At the LDA level, chromium diselenide (CrSe$_2$) in R$\bar{3}$m (remark: another spin order may be lower) shows a total magnetic moment of 2.16 μB/formula unit.

At the vdW-DF-cx level, MgMn$_2$SnO$_6$ in R3 shows a total magnetic moment of 7.97 μB/formula unit.

At the r2SCAN+rVV10 level, CoFeO$_3$ in R$\bar{3}$ shows a total magnetic moment of 0.00 μB/formula unit.

At the r2SCAN level, Mo$_4$AlS$_8$ in F$\bar{4}$3m shows a total magnetic moment of 1.00 μB/formula unit.

According to r2SCAN, Co$_2$Pt$_8$As in P4/mmm has a total magnetic moment of 0.00 μB/formula unit.

According to r2SCAN, ScIr2Al in Fm-3m has a total magnetic moment of 0.00 μB/formula unit.

According to SCAN, L10 platinum manganese has a total magnetic moment of 0.00 μB/formula unit.

According to PBEsol, V$_3$Re$_4$N$_5$ in P$\bar{6}$m2 has a total magnetic moment of 0.00 μB/formula unit.

According to HSE06, LiNbO3-type magnesium titanate has a total magnetic moment of 0.00 μB/formula unit.

According to r2SCAN, cubic K2SiH6 in Fm-3m has a total magnetic moment of 0.00 μB/formula unit.

At the r2SCAN+rVV10 level, BiGaTiS$_5$ in P2$_1$/m shows a total magnetic moment of 0.00 μB/formula unit.

According to PBEsol, ThCr2Si2-type SmIr$_2$Si$_2$ (remark: 4f moments left out) has a total magnetic moment of 0.00 μB/formula unit.